We ran r2SCAN meta-GGA on monoclinic Ta3V in P2/m, no. 10 and found that its ⟨d⟩ from the V site to its 8 NNs is 2.788 Å.